DFT results

CuScSe2 [P3m1]
functional: r2SCAN meta-GGA
total spin moment per formula unit: 0.00 μB

Cu2Pd3F10 [P21/c]
functional: r²SCANh
total spin moment per formula unit: 2.00 μB

CsFeS2 [Immm]
functional: r²SCAN+rVV10
total spin moment per formula unit: 0.00 μB

CuSO4 [Pnma]
functional: HSE06+D3
remark: in its own antiferromagnetic order
total spin moment per formula unit: 0.00 μB

Ca3GdRh20Sb6 [R3m]
functional: PBE+U
remark: another spin order may be lower
total spin moment per formula unit: 6.93 μB

rutile vanadium dioxide
functional: mBEEF
total spin moment per formula unit: 1.00 μB

InSbS3 [Pnma]
functional: r²SCAN+rVV10
total spin moment per formula unit: 0.00 μB

Co3ZnC [Pm-3m]
functional: DFT (PBEsol)
remark: other calculations of this phase find no net moment
total spin moment per formula unit: 0.92 μB

KInSe2 [R-3m]
functional: r2SCAN meta-GGA
total spin moment per formula unit: 0.00 μB

Zr2OCl [P-3m1]
functional: r²SCAN+rVV10
total spin moment per formula unit: 0.00 μB

Ag4Mn3O8 [P4332]
functional: r²SCAN+U
remark: the magnetic order is undecided
total spin moment per formula unit: 9.0 μB

rhombohedral lanthanum nickel manganite
functional: r2SCAN meta-GGA
total spin moment per formula unit: 5.0 μB

MgAg3 [I4/mmm]
functional: r2SCAN meta-GGA
total spin moment per formula unit: 0.00 μB

CuBe2CoO4 [P-3m1]
functional: r²SCAN+U
total spin moment per formula unit: 0.00 μB

Sr2Mn2As2O [P21/m]
functional: r2SCAN meta-GGA
total spin moment per formula unit: 0.00 μB

Hf4TiV [Amm2]
functional: PBEsol+SOC
remark: another spin order may be lower
total spin moment per formula unit: 2.24 μB

indium(I) chloride (InCl) [Fm-3m]
functional: r2SCAN meta-GGA
total spin moment per formula unit: 0.00 μB

CsFePO4 [Pna21]
functional: r2SCAN meta-GGA
total spin moment per formula unit: 0.00 μB

Fe2CoPd2Ni3 [Pmm2]
functional: r2SCAN meta-GGA
remark: another spin order may be lower
total spin moment per formula unit: 11.10 μB

NaLi2Sb [Fm-3m]
functional: r²SCAN+rVV10
total spin moment per formula unit: 0.00 μB

Fe3C4 [Fd-3m]
functional: DFT (PBE)
remark: another spin order may be lower
total spin moment per formula unit: 3.08 μB

ThPtGa [P-62m]
functional: r2SCAN meta-GGA
total spin moment per formula unit: 0.00 μB

trigonal GST-225
functional: vdW-DF-cx
total spin moment per formula unit: 0.00 μB

La4CoNi16Ru3 [P-6]
functional: r2SCAN meta-GGA
remark: the magnetic order is undecided
total spin moment per formula unit: 11.67 μB

FeRh2Pt [P4/mmm]
functional: r2SCAN meta-GGA
total spin moment per formula unit: 4.26 μB

MnCoPd3Fe3 [Pmm2]
functional: DFT (PBE)
remark: another spin order may be lower
total spin moment per formula unit: 15.02 μB

CoTiO3 [R-3]
functional: vdW-DF3-opt2
remark: in its own antiferromagnetic order
total spin moment per formula unit: 0.00 μB

PtGaGe [Pnma]
functional: r2SCAN meta-GGA
total spin moment per formula unit: 0.00 μB

Cr4MoN5 [R-3m]
functional: r2SCAN meta-GGA
remark: another spin order may be lower
total spin moment per formula unit: 11.53 μB

Cs2K2NiO4 [Cm]
functional: DFT (PBEsol)
remark: another spin order may be lower
total spin moment per formula unit: 2.00 μB

Y2Rh3Ge [R-3m]
functional: r2SCAN meta-GGA
total spin moment per formula unit: 0.00 μB

BaMnPF [P4/nmm]
functional: HSE06 hybrid DFT
remark: other calculations of this phase find no net moment
total spin moment per formula unit: 5.0 μB